Formula & Symmetry & Theory & Result \\
\hline
Zr6TiRh5 & Immm, No. 71 & r²SCAN & resistivity × MFP, worst axis 18.9 ×10⁻¹⁶ Ω m²; degree of transport spin polarisation 12 % \\
Mg3In2Al & Cmmm, No. 65 & r²SCAN & resistivity × MFP, worst axis 9.05 ×10⁻¹⁶ Ω m² \\
Sn4Sb2TeSe & Fmm2, No. 42 & r²SCAN+rVV10 & resistivity × MFP, worst axis 22.3 ×10⁻¹⁶ Ω m² \\
Y2MgRh4Si3 & P-4m2, No. 115 & r²SCAN & resistivity × MFP, worst axis 21.3 ×10⁻¹⁶ Ω m² \\
Ba2LaTe3 & P-3m1, No. 164 & r²SCAN+rVV10 & resistivity × MFP, worst axis 129 ×10⁻¹⁶ Ω m² \\
Sr3NiC4 & C2/m & r²SCAN & resistivity × MFP, worst axis 47.2 ×10⁻¹⁶ Ω m² \\
Y2IrPd3Ga4 & P-4m2 & r²SCAN & resistivity × MFP, worst axis 18.7 ×10⁻¹⁶ Ω m² \\
TiNiAs & Pnma, No. 62 & r²SCAN & resistivity × MFP, worst axis 30.0 ×10⁻¹⁶ Ω m² \\
MoFeIr2 & I4/mmm, No. 139 & r²SCAN & resistivity × MFP, worst axis 8.93 ×10⁻¹⁶ Ω m²; degree of transport spin polarisation -7 % \\
MgCo4B4 & Cmme, No. 67 & r²SCAN & resistivity × MFP, worst axis 60.0 ×10⁻¹⁶ Ω m² \\
AuSc4TeSe2 & P2/m, No. 10 & r²SCAN & resistivity × MFP, worst axis 33.8 ×10⁻¹⁶ Ω m² \\
Sc2CuAu3 & P4mm, No. 99 & r²SCAN & resistivity × MFP, worst axis 26.5 ×10⁻¹⁶ Ω m² \\
NbMnNi & Imma, No. 74 & r²SCAN & resistivity × MFP, worst axis 17.7 ×10⁻¹⁶ Ω m² \\
Sc4ZrIr5 & P4/mmm & r²SCAN & resistivity × MFP, worst axis 26.0 ×10⁻¹⁶ Ω m² \\
Ca3Cu2Zn2Si4 & Immm, No. 71 & r²SCAN & resistivity × MFP, worst axis 41.0 ×10⁻¹⁶ Ω m² \\
Ca3Mg2Ga4 & C2/m & r²SCAN & resistivity × MFP, worst axis 32.8 ×10⁻¹⁶ Ω m² \\
Mg5Cu4 & C2/m, No. 12 & r²SCAN & resistivity × MFP, worst axis 13.0 ×10⁻¹⁶ Ω m² \\
Rh2CuSb & I4/mmm, No. 139 & r²SCAN & resistivity × MFP, worst axis 15.2 ×10⁻¹⁶ Ω m² \\
TaBSe & R-3m, No. 166 & r²SCAN+rVV10 & resistivity × MFP, worst axis 597 ×10⁻¹⁶ Ω m² \\
ReBe2 & P6_3/mmc, No. 194 & r²SCAN & resistivity × MFP, worst axis 11.2 ×10⁻¹⁶ Ω m² \\
K3Nb8O21 & P63/mcm & r²SCAN & resistivity × MFP, worst axis 68.3 ×10⁻¹⁶ Ω m² \\
LaZnGe & P63/mmc & r²SCAN & resistivity × MFP, worst axis 88.5 ×10⁻¹⁶ Ω m² \\
BaAl2Ge2 & Pnma & r²SCAN & resistivity × MFP, worst axis 689 ×10⁻¹⁶ Ω m² \\
V6W5Mo & Immm & r²SCAN & resistivity × MFP, worst axis 6.82 ×10⁻¹⁶ Ω m² \\